compound, space group, case, theory, remark, result
hexagonal BaCdBO₃F, No. 174, -, PBEsol, -, lowest Γ-point phonon frequency excluding acoustic modes (imaginary reported as negative) 54.26 1/cm; mean electronic dielectric constant ε∞ 3.245; zero-frequency electronic refractive index (directional average) 1.801; birefringence (ne − no) -0.067
rhombohedral Ag₂InSnSb₂, No. 160, -, PET-OMat-S (machine-learned potential), -, lowest Γ-point phonon frequency excluding acoustic modes (imaginary reported as negative) 26.60 1/cm
orthorhombic Hg₂ZnSSe₂, No. 44, -, PBEsol, -, lowest Γ-point phonon frequency excluding acoustic modes (imaginary reported as negative) 22.91 1/cm
tetragonal Sr₂ZnO₂ClBr, No. 107, -, r²SCAN, -, lowest Γ-point phonon frequency excluding acoustic modes (imaginary reported as negative) 82.11 1/cm; mean electronic dielectric constant ε∞ 3.608; zero-frequency electronic refractive index (directional average) 1.899; birefringence (ne − no) -0.006
tetragonal Mg₂YSi₂, No. 123, biaxially strained by -0.8% in the (001) plane, r²SCAN, -, lowest Γ-point phonon frequency excluding acoustic modes (imaginary reported as negative) 151.9 1/cm
hexagonal Ta₂TiN₃, No. 194, -, PBEsol, -, lowest Γ-point phonon frequency excluding acoustic modes (imaginary reported as negative) 68.54 1/cm; ab-plane electron-phonon resistivity at 300 K 33.88 μΩ-cm; c-axis ρe-ph at 300 K 62.27 μΩ-cm; dimensionless electron–phonon coupling λel-ph 0.541; 300 K electron mean free path 3.947 nm
orthorhombic Ag₄Hg, No. 71, -, PBEsol, -, lowest Γ-point phonon frequency excluding acoustic modes (imaginary reported as negative) 47.96 1/cm
trigonal PdAuNiSn₂, No. 156, "+1% (101̄0) biaxial strain, out-of-plane dimension fixed", PBEsol, -, lowest Γ-point phonon frequency excluding acoustic modes (imaginary reported as negative) 55.56 1/cm
orthorhombic Sc₃TiN₄, No. 65, -, PBEsol, -, lowest Γ-point phonon frequency excluding acoustic modes (imaginary reported as negative) 200.4 1/cm; dimensionless electron–phonon coupling λel-ph 0.294; 300 K electron mean free path 12.83 nm
Ti5Nb4Ir, P4/mmm, -, PBEsol, -, lowest Γ-point phonon frequency excluding acoustic modes (imaginary reported as negative) 40.89 1/cm
orthorhombic calcium orthostannate, No. 55, -, PBEsol, -, lowest Γ-point phonon frequency excluding acoustic modes (imaginary reported as negative) 103.9 1/cm; mean κ_lat (T = 300 K) 9.991 W m-1 K-1; direction-averaged lattice contribution to the thermal conductivity at 300 K with every element isotopically pure 10.15 W m-1 K-1
monoclinic scandium tantalate, No. 14, -, PBEsol, -, lowest Γ-point phonon frequency excluding acoustic modes (imaginary reported as negative) 74.88 1/cm; mean electronic dielectric constant ε∞ 5.349; zero-frequency electronic refractive index (directional average) 2.313
BaO4Br2, Ccce, -, BLYP+D3(BJ), -, lowest Γ-point phonon frequency excluding acoustic modes (imaginary reported as negative) 50.22 1/cm; mean electronic dielectric constant ε∞ 3.457; zero-frequency electronic refractive index (directional average) 1.859
monoclinic ordered ZnS₀.₅Se₀.₂₅Te₀.₂₅, No. 8, -, LDA, -, lowest Γ-point phonon frequency excluding acoustic modes (imaginary reported as negative) 48.61 1/cm
tetragonal rubidium azide, No. 140, at the lattice parameters of KN₃, r²SCAN, -, lowest Γ-point phonon frequency excluding acoustic modes (imaginary reported as negative) 60.24 1/cm; mean electronic dielectric constant ε∞ 2.663; zero-frequency electronic refractive index (directional average) 1.632; birefringence (ne − no) -0.216
Ti2CoIr2CuGa2, P-4m2, -, MACE-MPA-0 (machine-learned potential), -, lowest Γ-point phonon frequency excluding acoustic modes (imaginary reported as negative) 53.06 1/cm
tetragonal ordered CdS₀.₅Se₀.₅, No. 141, biaxially strained by +0.75% in the (001) plane, PBEsol, -, lowest Γ-point phonon frequency excluding acoustic modes (imaginary reported as negative) 43.97 1/cm
SnSi3Ge4, P3m1, at 1.5 GPa, HSE06, -, lowest Γ-point phonon frequency excluding acoustic modes (imaginary reported as negative) 48.24 1/cm
tetragonal BaPtAuGe₂, No. 119, -, HSE06, -, lowest Γ-point phonon frequency excluding acoustic modes (imaginary reported as negative) -47.66 1/cm
MgGeN2, R-3m, -, PBEsol, -, lowest Γ-point phonon frequency excluding acoustic modes (imaginary reported as negative) 213.3 1/cm; mean electronic dielectric constant ε∞ 6.300; zero-frequency electronic refractive index (directional average) 2.510; birefringence (ne − no) -0.198
triclinic AlIn₃N₂PAs, No. 1, "ε_[001] = -1%, uniaxial", r²SCAN, -, lowest Γ-point phonon frequency excluding acoustic modes (imaginary reported as negative) 82.23 1/cm
cubic Rb₂AgRhF₆, No. 225, -, PBEsol, -, lowest Γ-point phonon frequency excluding acoustic modes (imaginary reported as negative) -28.74 1/cm; birefringence (ne − no) 0.000
cubic Ca₃GaO, No. 221, biaxially strained by +0.8% in the (001) plane, LDA, doubtful, lowest Γ-point phonon frequency excluding acoustic modes (imaginary reported as negative) 108.0 1/cm
tetragonal MgAu₅As, No. 123, at the lattice parameters of MgPt₅As, MACE-MPA-0 (machine-learned potential), -, lowest Γ-point phonon frequency excluding acoustic modes (imaginary reported as negative) 66.81 1/cm